First-principles data

r2SCAN meta-GGA run on (10-10) NiAs-type iron monoantimonide surface (space group #194), outermost layer Sb, subsurface 2 Fe finished: site-projected magnetic moment of the outermost Fe atoms = 2.73 μ_B
r2SCAN meta-GGA run on (103) Mg7Zr surface (space group #139), outermost layer half a plane of Mg, subsurface Mg and Mg finished: site-projected magnetic moment of the outermost Zr atoms = 0.80 μ_B
r²SCAN+U run on (110) double perovskite Sr2NiTeO6 surface (space group #12), outermost layer half a plane of Ni, subsurface O finished: site-projected magnetic moment of the outermost Ni atoms = 1.53 μ_B
r²SCAN+U run on (010) Ca2TaVO6 surface (space group #14), outermost layer 2 O, subsurface Ca finished: site-projected magnetic moment of the outermost V atoms = 1.32 μ_B